DFT results

## SiPdGe [No. 129]
MACE-MPA-0 (machine-learned potential) results
unit cell volume (Z = 2): 100.4 Å³

## TaCo2 [No. 227]
r2SCAN results
remark: doubtful
volume of the unit cell (24 atoms): 308.3 Å³

## clathrate-I Ba4Au3Ge20
r2SCAN+D3 results
unit cell volume (54 atoms): 1253 Å³

## SrAl2GaSi [No. 107]
LDA+U results
volume of the conventional unit cell: 196.2 Å³
number of formula units Z: 2